At the r²SCAN level, Rh2AlPb (space group P63/mmc) shows a total magnetic moment per formula unit of 0.00 μB.

According to PBE, RhPt3Zn4 (space group Im-3m) has a total magnetic moment per formula unit of 0.00 μB.

According to PBEsol, KCrO2 (space group C2/m) has a total magnetic moment per formula unit of 0.00 μB.

At the r²SCAN+U level, Ca2MnRhO6 (space group P21/m) shows a total magnetic moment per formula unit of 2.0 μB.

At the HSE06+D3 level, InAsSe3 (space group Cmc21) shows a total magnetic moment per formula unit of 0.00 μB.

At the r²SCAN level, Ba2NbF8 (space group Pnma) (remark: the magnetic order is undecided) shows a total magnetic moment per formula unit of 1.00 μB.

According to r²SCAN, CuCl (space group Pa-3) has a total magnetic moment per formula unit of 0.00 μB.

At the r²SCANh level, NaMg5CdInO8 (space group Immm) shows a total magnetic moment per formula unit of 0.00 μB.

According to SCAN0, SrRuTeO6 (space group P312) (remark: other calculations of this phase find no net moment) has a total magnetic moment per formula unit of 2.00 μB.

At the r²SCAN level, LiMgZnNb4N7 (space group R3m) shows a total magnetic moment per formula unit of 0.00 μB.

According to r²SCAN+rVV10, LiZr4S7 (space group R3m) has a total magnetic moment per formula unit of 0.00 μB.

At the r²SCAN level, Hf4Mn2In5 (space group P2/m) shows a total magnetic moment per formula unit of 4.46 μB.

At the r²SCAN level, Nb2PbC (space group P-3m1) shows a total magnetic moment per formula unit of 0.00 μB.

According to r²SCAN, BaSrAuSn (space group F-43m) has a total magnetic moment per formula unit of 0.00 μB.

According to r²SCAN, Ag2CuPS4 (space group I-4) has a total magnetic moment per formula unit of 0.00 μB.

According to B3LYP, β-TaON (space group P21/c) has a total magnetic moment per formula unit of 0.00 μB.